Computed values

MgCsAsS3 in P2_1/m, no. 11 was studied in r2SCAN+rVV10, where its Bader volume averaged over Cs sites equals 36.9 Å3, its Bader volume averaged over As sites equals 17.2 Å3, its Bader volume averaged over Mg sites equals 6.1 Å3 and its Bader volume averaged over S sites equals 33.1 Å3. AuBaSb in P6_3/mmc, no. 194 was studied in r²SCAN, where its incompressibility equals 50 GPa. a film of Ba3P4(110) (Fdd2) on PbZrO3(001) (Pbam) was studied in r2SCAN+rVV10 with HSE06 band edges, where its valence-band offset (Ba3P4 minus PbZrO3) equals 2.05 eV and its conduction-band offset (Ba3P4 minus PbZrO3) equals -0.42 eV. Within r²SCAN, TaSr2Na3O6 in C2/m, no. 12 is found to have an electron effective mass in a direction tilted 12 degrees from the perpendicular to the ab plane of 0.41 m0, a m_e*[010] of 0.63 m0 and an electron effective mass in a direction tilted 12 degrees from the a axis of 0.66 m0.